PBEsol predicts that WC-type MoC has an entropy at 298.15 K of 26.30 J/(mol K). Experimentally, MoC (phase not stated) has a standard entropy of 8.2 cal/(mol K) (298 K).

PBEsol, quasi-harmonic to first order, at constant pressure gives ErSi (Cmcm) a heat capacity at constant pressure at 300 K by PBEsol of 47.0 J/(mol K).

self-consistent phonons (a learned potential corrected by PBEsol, on DFT's structure as the potential relaxed it when warm) predicts that RbSbTe2 (R-3m) (temperature: 300) has a vibrational free energy at 300 K by SCPH in a potential corrected to PBEsol of -78.1 meV per atom, a vibrational entropy at 300 K by SCPH in a potential corrected to PBEsol of 200.8 J/(mol K) and a temperature from which it is stable by SCPH in a potential corrected to PBEsol of 0.0 K.

PBEsol gives BaSr2Hg3 (P-3m1) a mean linear thermal expansion coefficient at 300 K of 23.15 10⁻⁶/K, a mean Grüneisen parameter at 300 K of 1.643, a heat capacity at constant pressure at 300 K of 156.18 J/(mol K) and an entropy at 298.15 K of 338.82 J/(mol K).